First-principles data

TaPd6Cu5 in Cmmm, #65 | r2SCAN | mean atomic volume: 14 A^3/atom
Cu2HfSe3 in C2/m, #12, temperature: 600, bands: hse06, carriers: holes, doping: 19 | AMSET without the carriers' screening of phonons (r²SCAN's bands fitted to HSE06's, with spin-orbit coupling) | hole mobility at 600 K (AMSET): 24 cm2/V·s | AMSET hole mobility along the second-best axis at 600 K: 16 cm2/V·s | fraction of hole scattering due to polar phonons in the pure crystal at 600 K: 97 % | intrinsic hole–polar-phonon scattering rate at 600 K: 101.0 per ps | hole mobility at p = 10¹⁹ cm⁻³ and 600 K (AMSET): 20 cm2/V·s | σ (p = 10¹⁹ cm⁻³, 600 K, AMSET): 32 S/cm
Y2RhAuC in P4/mmm, #123 | r2SCAN | unscreened Drude plasma energy: 4.13 eV | unscreened plasma energy (minimum over polarisation directions): 4.01 eV | lowest-energy plasmon: 13.25 eV | solar absorptance at zero transmittance: 46 % | luminous transmittance T_lum for a 10 nm thin film: 29 % | energy width ΔE of the hyperbolic window: 0.00 eV
CaBi2O4 in R3m, #160 | r2SCAN (remark: has imaginary modes) | frequency of the most unstable phonon mode: -151 cm-1 | maximum phonon frequency: 534 cm-1 | highest longitudinal-optic mode frequency at the Brillouin zone centre: 534 cm-1
Fe5Zn2Al in I4/mmm | r2SCAN | density ρ: 7.33 g/cm3
CsAuSe2 in Cmcm, #63 | r²SCAN+rVV10 | principal EFG component V_zz at the Cs site: -6.99 ×10²¹ V/m² | Cs-site field-gradient asymmetry parameter: 0.76 | magnitude of the Cs quadrupole coupling constant: 0.580 MHz | maximum cesium nuclear quadrupole resonance (NQR) frequency: 0.117 MHz | principal EFG component V_zz at the Se site: -38.9 ×10²¹ V/m² | Se-site field-gradient asymmetry parameter: 0.11
cubic ZnSe(110)/hexagonal LiO(10-10) interface | r²SCAN+rVV10 with HSE06 band edges | valence band discontinuity ΔE_v (positive if higher in the film): -1.13 eV | conduction band discontinuity ΔE_c (positive if higher in the film): -3.16 eV
InPO4 (indium phosphate) in I41/amd, #141 | PBEsol | C33: 396.7 GPa | C44: 69.61 GPa | frequency of the highest optical mode at Γ in the computed cell: 1026 cm-1 | ν_H: 0.318 | isotropic aggregate V_P: 6.663 km/s | shear sound speed (polycrystalline): 3.440 km/s
CuScTiS4 in Imma, electrons | HSE06 with spin–orbit coupling | maximum power factor per unit relaxation time (PF/τ) for Seebeck magnitudes ≥ 100 μV/K at 300 K: 2.2 ×10¹⁰ W/(m K² s) | maximum power factor per unit relaxation time (PF/τ) for Seebeck magnitudes ≥ 100 μV/K at 600 K: 15 ×10¹⁰ W/(m K² s)
KCeMnWO6 in R3m | r²SCAN+U | m_e* (DOS): 5.6 mₑ | conduction-band effective DOS at 300 K: 3.3e+20 per cm³ | energy separation to the next conduction band of the same spin: 0.07 eV | m_dh*: 35 mₑ | valence-band effective DOS at 300 K: 5.1e+21 per cm³ | splitting between the top valence band and the next same-spin band: 0.03 eV
TlAgSnF6 in P312 | r2SCAN | formation energy: -2.2 eV/atom
Pd in Fm-3m | r2SCAN | reflectance at 450 nm: 70 % | reflectance at 550 nm: 70 % | reflectance at 633 nm: 73 % | reflectance at 650 nm: 74 %
CoGe7 in R-3m, #166, compare: mixture | BEEF-vdW | E_f (BEEF-vdW): 0.020 eV/atom | BEEF-vdW ensemble standard deviation of the formation energy: 0.051 eV/atom | spread in the energy relative to the mixture of competing phases: 27 meV/atom | ensemble probability of stability against decomposition into its competing phases: 3 %
Zr3Pd4BiAs3 in I222, #23 | PBEsol | B_0: 115 GPa
ScGa5As in P2/m, #10 | r2SCAN | computed energy gap: 0.0 eV
Ba3Mn2HfO9 in P63/mmc, #194, calculated at 600 K | r²SCAN+U | frequency at which the normalised accumulated lattice thermal conductivity reaches 50%: 58 cm-1 | frequency at which the normalised accumulated lattice thermal conductivity reaches 90%: 248 cm-1
La8Rh5Au in I-4, #82 | r2SCAN | modulus of rigidity: 15.5 GPa | Young's modulus of elasticity: 42.9 GPa | Poisson's ratio ν: 0.38 | density ρ: 8.13 g/cm3 | incompressibility K: 59.3 GPa | universal anisotropy index (5G_V/G_R + K_V/K_R − 6): 0.81
chalcopyrite CdGeP2 in I-42d, Mn on Ge's site, in the growth that favours it most | r²SCAN with HSE06 band edges | defect formation energy of the -1 charge state for E_F at the valence band edge: 1.80 eV | defect formation energy of the -2 charge state for E_F at the valence band edge: 2.87 eV
Fe3Co6Ni4Pd2 in Cm | r2SCAN | computed energy gap: 0.0 eV
HfO2 in Pca21, Zr on Hf's site next to interstitial O | HSE06 | binding energy E_b for Fermi level in the middle of the gap (> 0 is attractive): 0.03 eV | binding energy E_b for neutral pair from neutral constituents (> 0 is attractive): 0.03 eV
MnGa2S4 in I-4, at 300 K | r2SCAN | cubic-to-harmonic force ratio in percent at classical thermal displacements: 19 | % of heat-carrying phonon scattering from 4ph processes: 9 | wave-like tunneling share of κ_L in percent: 1
Sc3NiRh2Ga3 in P-62m, #189 | r2SCAN | Bader volume averaged over Sc sites: 10.6 Å3 | Bader volume averaged over Ni sites: 15.9 Å3 | Bader volume averaged over Rh sites: 23.2 Å3 | Bader volume averaged over Ga sites: 17.1 Å3
BaHfV2O8 in P-3m1, #164 | r²SCAN shifted to the HSE06 gap | photon energy hν at the 1 per micron onset of direct absorption: 4.93 eV | computed absorption threshold measured from the band-gap energy: 0.24 eV | photon energy hν at the 10 per micron onset of direct absorption: 5.03 eV | direct absorption coefficient at 589 nm: 0.00 per μm | maximum theoretical PV efficiency for a 0.5-micrometer-thick absorber (direct absorption only): 0.0 %
PbTe2 in Pa-3 | r²SCAN+rVV10 | C11: 48.9 GPa | C12: 28.0 GPa | C44: 4.6 GPa
LiSr2(CN2)I3 in Fd-3m, #227 | r2SCAN | Li RMS displacement per axis at 298 K: 0.181 Å | Sr RMS displacement per axis at 298 K: 0.121 Å | C RMS displacement per axis at 298 K: 0.106 Å | N RMS displacement per axis at 298 K: 0.118 Å | I RMS displacement per axis at 298 K: 0.133 Å
Fm-3m PrH2(111) on Fm-3m CaS(100) | r²SCAN+rVV10 | shortest nearest-neighbour distance across the interface: 2.32 Å | dipole-induced potential shift at the interface: 0.679 eV
ErTi2Ga4 in I4/mmm | r2SCAN | Er RMS displacement per axis at 0 K: 0.035 Å | Ti RMS displacement per axis at 0 K: 0.043 Å | Ga RMS displacement per axis at 0 K: 0.044 Å
BaRhAgSb2 in P4/nmm | r²SCAN+rVV10 | principal EFG component V_zz at the Ba site: 3.62 ×10²¹ V/m² | Ba-site field-gradient asymmetry parameter: 0.00 | magnitude of the Ba quadrupole coupling constant: 20.7 MHz | maximum barium nuclear quadrupole resonance (NQR) frequency: 10.3 MHz | principal EFG component V_zz at the Rh site: -5.42 ×10²¹ V/m² | Rh-site field-gradient asymmetry parameter: 0.00
V2C (divanadium carbide) in P-3m1, #164, V 2p photoelectron line, reference: vanadium, in space group 229 | r2SCAN | binding energy relative to the Fermi level: 512.90 eV | core-level binding energy shift: 0.80 eV | initial-state contribution to the binding energy shift: 0.69 eV | screening contribution to the core-level shift: 0.11 eV
AgZn3 in Pmm2, #25 | r2SCAN | √⟨v_F²⟩: 14.36 10⁵ m/s | ω_p (E ∥ a): 8.55 eV | ω_p (E ∥ b): 8.81 eV | plasma frequency along the c axis: 8.76 eV
Cd3AsI3 in Pm, #6 | r²SCAN+rVV10 shifted to the HSE06 gap | n_∞: 2.34 | ε_∞: 5.46 | refractive index n (λ = 589 nm): 2.62 | optical birefringence (λ → ∞): 0.026 | birefringence at 589 nm: 0.121 | photon energy hν at the 1 per micron onset of direct absorption: 1.97 eV
LaCuSb2 in P4/nmm, #129 | r2SCAN | B_0: 70 GPa